Ba2CaCl2O2 (I4/mmm) | r2SCAN shifted to the HSE06 gap | zero-frequency electronic refractive index 1.82 | clamped-ion dielectric permittivity ε(∞) 3.31 | RI at 589 nm 1.85 | long-wavelength Δn 0.017 | birefringence at a wavelength of 589 nm 0.020 | νd 41
ordered Ga0.25Al0.75N (C2/m), (001)-plane biaxial strain: -3%, cell clamped out of plane | GGA-PBEsol | strain-induced change in total energy 34.22 meV per atom | average of the two in-plane principal stresses (tension taken as positive) -22.70 GPa